Calculated properties

Task: estimate the GGA-PBE result for trigonal Al5InP6 (space group P31m).
Answer: unit cell volume 259.9 Å³, number of atoms in the cell 12 and volume per atom 21.66 Å³

Q: What does TM give for cubic Cu3SbS4 (space group P-43m)?
A: The unit cell volume (8 atoms) is 152.9 Å³.

Q: What does GGA-PBEsol give for pyrochlore Lu2V2O7 (space group Fd-3m)?
A: The unit cell volume (88 atoms) is 962.3 Å³ and the volume per atom is 10.94 Å³.

Task: estimate the r2SCAN+rVV10 result for Cs6GaSb3 (space group P21/m).
Answer: unit cell volume (Z = 2) 865.8 Å³

Task: estimate the r2SCAN+rVV10 result for Au3SBr (space group Pmma).
Answer: unit cell volume (Z = 2) 245.7 Å³ and volume per atom 24.57 Å³

Q: What does r²SCAN give for monoclinic PaP3 (space group C2/m)?
A: The unit cell volume (Z = 4) is 306.6 Å³.

Task: estimate the LDA result for cubic MnCrGa2 (space group Fm-3m).
Answer: unit cell volume 198.9 Å³ and number of formula units Z 4

Q: What does PBE+D3(BJ) give for β-GaSe (space group P63/mmc)?
A: The unit cell volume (8 atoms) is 196.2 Å³.

Task: estimate the r2SCAN+rVV10 result for orthorhombic RbH2Cl (space group Pmmn).
Answer: unit cell volume (Z = 2) 172.2 Å³

Task: estimate the GGA-PBEsol result for tetragonal Ta5WRu4 (space group P4/mmm).
Answer: unit cell volume 157.0 Å³, number of formula units Z 1 and volume per atom 15.70 Å³

Q: What does SCAN+rVV10 give for cubic MoGa6 (space group Fm-3m)?
A: The unit cell volume (Z = 4) is 463.9 Å³ and the volume per atom is 16.57 Å³.

Task: estimate the optB86b-vdW result for LaZrGe (space group P4/nmm).
Answer: unit cell volume (Z = 2) 150.6 Å³ and volume per atom 25.10 Å³